Computed values

Task: estimate the SevenNet-l3i5+D3(BJ) (machine-learned potential) result for a free-standing 2D crystal of SrMg2I6 (strontium magnesium iodide) (space group C2/m) (2-layer-thick film).
Answer: energy of cleavage 0.20 J/m^2

Task: estimate the DFT-LDA result for a free-standing 2D crystal of AsSeCl (space group P63mc) (1 layer thick).
Answer: energy of cleavage 0.21 J/m^2